Simulation summary

Formula; Space group; Functional; Result
NiMg2O3; Immm; HSE06; "electronic contribution to the dielectric constant 3.58; refraction index 1.89; optical birefringence 0.062; normal-incidence reflectivity from ε_∞ 0.095; high-frequency polarizability α_∞ 6.12 Å³ per formula unit"
BiNiLa; F-43m; HSE06; "electronic contribution to the dielectric constant 18.1; refraction index 4.25; optical birefringence 0.000; normal-incidence reflectivity from ε_∞ 0.383; high-frequency polarizability α_∞ 15.3 Å³ per formula unit"
ZnSe2O5; C2/c; r²SCAN; "electronic contribution to the dielectric constant 3.78; ionic dielectric constant 6.54; refraction index 1.95; optical birefringence 0.272; normal-incidence reflectivity from ε_∞ 0.103; high-frequency polarizability α_∞ 12.3 Å³ per formula unit"
BaCuP; P-6m2; r²SCAN; "electronic contribution to the dielectric constant 11.3; ionic dielectric constant 7.71; refraction index 3.37; optical birefringence 0.517; normal-incidence reflectivity from ε_∞ 0.294; high-frequency polarizability α_∞ 12.9 Å³ per formula unit"